Simulation summary

| Crystal | Symmetry | System | Theory | Result |
|---|---|---|---|---|
| InMnVF6(11-20) | P312, #149 | 5.5 Å film | r2SCAN | mean distance to the nearest neighbour 1.945 Å; distance between the film's outermost nuclei 5.652 Å; shortest distance between two atoms 1.842 Å |
| AlGeSi6 | R3, #146 | on the lattice of SnGeSi6 | PBEsol | mean distance to the nearest neighbour 2.393 Å; mean distance from the Al site to its 5 nearest neighbours 2.654 Å |
| Ta6W5Al(0 0 1) | Immm, #71 | 6.8 Å film | r2SCAN | mean distance to the nearest neighbour 2.735 Å; distance between the film's outermost nuclei 4.533 Å; shortest distance between two atoms 2.679 Å |
| Ti2MoCu | P4/mmm | (110) surface, 6.7 Å film | r2SCAN | mean distance to the nearest neighbour 2.610 Å; distance between the film's outermost nuclei 4.376 Å; shortest distance between two atoms 2.593 Å |
| Ti4NbGe3 | I4/mcm | (100) surface, 10.0 Å film | r2SCAN | mean distance to the nearest neighbour 2.600 Å; distance between the film's outermost nuclei 9.050 Å; shortest distance between two atoms 2.522 Å |
| Rb2PdO2(0 1 0) | Immm, #71 | 6.1 Å film | HSE06 | mean distance to the nearest neighbour 2.267 Å; distance between the film's outermost nuclei 4.176 Å; shortest distance between two atoms 2.043 Å |
| La2SnSe5 | - | film, in (100) orientation,, about 12 Å thick (on the ordered crystal's own axes), with S for the outermost Se | PBEsol | mean distance to the nearest neighbour 2.793 Å; height between the outermost atoms 10.75 Å; distance from a replaced site to the nearest atom of the rest of the film 2.686 Å |
| LaZnSi | I-4m2 | on the lattice of LaAuSi | r2SCAN | mean distance to the nearest neighbour 2.750 Å; mean distance from the Zn site to its 3 nearest neighbours 2.528 Å |
| YFeGe(1 0 0) | I4/mmm, #139 | 6.0 Å film | PBEsol | mean distance to the nearest neighbour 2.532 Å; distance between the film's outermost nuclei 4.233 Å; shortest distance between two atoms 2.316 Å |
| CoNi4Cu3 | Cmmm | on the lattice of CoNi4Ag3 | r2SCAN | mean distance to the nearest neighbour 2.586 Å; mean distance from the Cu site to its 12 nearest neighbours 2.652 Å |
| CdIn2GeAs4 | I-42m, #121 | on the lattice of CdIn2SiAs4 | r2SCAN | mean distance to the nearest neighbour 2.500 Å; mean distance from the Ge site to its 4 nearest neighbours 2.426 Å |
| PtNi3 | R-3m | (10-10) surface, 6.8 Å film | r2SCAN | mean distance to the nearest neighbour 2.435 Å; distance between the film's outermost nuclei 6.027 Å; shortest distance between two atoms 2.367 Å |